Computed values

crystal  symmetry  system  experimental value  method  remark  result
Ga2 Ir3 Ta1  P4/mmm, No. 123  pressure: 5 GPa  -  r²SCAN  -  bulk modulus B$_{0}$ 291 GPa
Hf2Ni2Pd  P4/mbm  -  -  r²SCAN  -  absorption cross section per unit volume of a small sphere in water from 400 to 700 nm 16 μm²/μm³; absorption cross section per unit volume of a small sphere in water from 700 to 1350 nm 5.5 μm²/μm³
monoclinic Sr$_{2}$SiO$_{4}$  -  -  Sr2SiO4 (phase not stated): density 4.5 g/cm³  r²SCAN  -  ρ$_{calc}$ 4.54 g cm⁻³; E$_{hull}$ (compound itself excluded from the hull) -59 meV per atom; cohesive energy per atom 6.10 eV per atom
Ge5 Sn3  Cm, No. 8  (001) biaxial strain, ε = +1%  -  r²SCAN  -  lowest optical phonon frequency at Γ (imaginary shown as negative) 43.84 cm^-1
Bi4 Cu3 O14 V2  P$\bar{1}$, No. 2  -  -  r²SCAN  -  m$_{e}$* along b 7.9 m0; effective mass of electrons at an angle of 25° to [101] 31 m0
Li1 O6 Pb2 Ti1  I4/m, No. 87  -  -  GGA-PBEsol  -  mean atomic volume 12 A^3/atom
As1 Ca1  P$\bar{6}$2m, No. 189  -  -  r2SCANh  -  net magnetization 0.0 Bohr magnetons per atom
Hf1 Sb1 Ti1  Pnma, No. 62  -  -  r²SCAN  -  maximum sphere-projected spin moment 0.56 Bohr magnetons
Cl1 O6 Pt1 Rb1  P312, No. 149  -  -  GGA-PBEsol  doubtful  electron effective mass 1.79 m0
Rh3 Zr7  P6$_{3}$mc, No. 186  -  -  r²SCAN  -  zz component of the Rh electric-field-gradient tensor in its principal axis system 17.6 ×10²¹ V/m²; (V$_{xx}$ − V$_{yy}$)/V$_{zz}$ at the Rh site 0.36
Ca1 Cu1 P1  P6$_{3}$/mmc, No. 194  interstitial Ca, defect formation energy minimized over growth conditions  -  r2SCAN with HSE06 band edges  further charges may be stable  defect formation energy at the valence band maximum (q = +2) 4.80 eV; defect formation energy at the valence band maximum (q = +1) 5.07 eV; defect formation energy at the valence band maximum (q = 0) 5.45 eV
Ca2AlRuO6  C2/m  -  -  r²SCAN  -  mean atomic volume 11 A^3/atom
MgInBi  Pnma  -  -  r2SCAN+rVV10  -  hyperbolic spectral bandwidth Δ(ħω) 0.00 eV; mean imaginary part of the interband dielectric function from 800 to 2500 nm 42
Ba1 Mn1 O4 Y1  Pnma, No. 62  -  -  r2SCAN+U  -  electron effective mass 1.60 m0
Fe2 S3 Se1  Pm, No. 6  600 K  -  r²SCAN  -  wavenumber below which modes carry 50% of the heat in a polycrystal with 100 nm grains 150 cm^-1; wavenumber below which modes carry 90% of the heat in a polycrystal with 100 nm grains 266 cm^-1
Al2 Ca2 Ga2 S5 Se3  P1, No. 1  -  -  r²SCAN  -  E$_{f}$ -1.4 eV per atom
K2 O12 Sc1 Te3  R$\bar{3}$m, No. 166  -  -  r²SCAN  -  total spin magnetic moment with spin-orbit coupling 1.00 μB per formula unit
Ca1 Ga2 In2  I4/mmm, No. 139  -  -  r²SCAN  -  ε″ (interband, 0.5 eV) 45; ε″ (interband, 0.75 eV) 21; ε″ (interband, 1 eV) 20; ε″ (interband, 1.25 eV) 27; ε″ (interband, 1.5 eV) 35; ε″ (interband, 2 eV) 35
BaAl2As2  P21/c  -  -  r2SCAN+rVV10 and r2SCAN  -  Fröhlich coupling constant α for holes 0.804; hole polaron stabilization energy 17 meV; polaronic hole mass 0.60 m0; effective LO phonon energy ħω_LO 21 meV
double perovskite La$_{2}$ZnPtO$_{6}$  -  Zn-site Li  -  r2SCAN with HSE06 band edges  further charges may be stable  acceptor level (-1/0) above E$_{v}$ 0.43 eV; acceptor level (-1/0) below E$_{c}$ 2.91 eV
alpha-Al$_{2}$O$_{3}$  -  Al-site Hf adjacent to Al-site C  -  PBE0  C_Al–Hf_Al(-3) has rearranged away from the named sites; the host may rearrange around C_Al–Hf_Al(-3); C_Al–Hf_Al(-4) can rearrange into a lower defect; C_Al–Hf_Al(-4) has rearranged away from the named sites; the host may rearrange around C_Al–Hf_Al(-4); C_Al–Hf_Al(-4) may not be converged  transition level (-4/-3) above E$_{v}$ 6.77 eV
Ba1 Bi4 Br2 O6  I4/mmm, No. 139  -  -  r2SCAN+rVV10  -  L* (CIELAB colour) 53; a* coordinate in CIELAB color space -2; CIE 1976 b* coordinate -1; colour coordinate C* (CIELAB) 2
Al1 V11  Immm, No. 71  -  -  r²SCAN  -  zz component of the Al electric-field-gradient tensor in its principal axis system 0.24 ×10²¹ V/m²; (V$_{xx}$ − V$_{yy}$)/V$_{zz}$ at the Al site 0.12; magnitude of e²qQ/h at the Al site 0.842 MHz; highest nuclear quadrupole resonance frequency of aluminum 0.252 MHz
Li$_{4}$Ga$_{3}$Si$_{3}$O$_{12}$Cl sodalite  -  -  -  r²SCAN  -  phonon free energy at 50 K 83 meV per atom; phonon free energy at 100 K 82 meV per atom; phonon free energy at 200 K 74 meV per atom; phonon free energy at 298 K 60 meV per atom; phonon free energy at 600 K -15 meV per atom; phonon free energy at 1000 K -168 meV per atom
Cr1 Cu1 Mg1 Te3  R3m, No. 160  -  -  r2SCAN+rVV10  the magnetic order is undecided  net magnetization 0.5 Bohr magnetons per atom
Al2 Te5  C2/m, No. 12  300 K  -  r2SCAN+rVV10  -  lattice thermal conductivity 3.1 W/m-K; monoisotopic lattice thermal conductivity 3.2 W/m-K; κ$_{L}$ at 100 nm grain size 2.2 W/m-K; phonon thermal diffusivity D$_{ph}$ 2.6 mm²/s; constant-volume heat capacity 1.20 MJ/(m³ K); heat-capacity-weighted relative anharmonic linewidth (% of phonon frequency) 1.9
B1 F1 S1  P2$_{1}$/m, No. 11  -  -  evGW+BSE  -  E$_{B}$ of the lowest-lying direct exciton 1.473 eV; 589 nm refractive index with excitonic contributions included 1.792
K1 O4 Os1 Sr1  I4mm, No. 107  -  -  r²SCAN  -  VB1–VB2 splitting in the spin channel of the VBM 0.00 eV
Au1 Pd6 Sb1 Sr2  C2/m, No. 12  -  -  r²SCAN  -  mean Bader basin volume V$_{Bader}$ of Sr 19.4 Å³; mean Bader basin volume V$_{Bader}$ of Pd 21.9 Å³; mean Bader basin volume V$_{Bader}$ of Au 25.2 Å³; mean Bader basin volume V$_{Bader}$ of Sb 23.2 Å³
Mn2 S6 Te1  C2/m, No. 12  600 K  -  r2SCAN+rVV10  -  cubic force at classical thermal amplitudes (% of harmonic) 23; 4ph percentage of the scattering rate of heat-carrying modes 12; percentage of lattice thermal conductivity from wave-like tunnelling 5
In2 Mg3 Sn2  C2/m, No. 12  -  -  r²SCAN  -  mean Bader basin volume V$_{Bader}$ of Mg 8.0 Å³; mean Bader basin volume V$_{Bader}$ of In 33.7 Å³; mean Bader basin volume V$_{Bader}$ of Sn 43.8 Å³
Na15 Pb4  I$\bar{4}$3d, No. 220  -  -  r²SCAN  -  shear modulus μ 8 GPa; elastic modulus (E) 21 GPa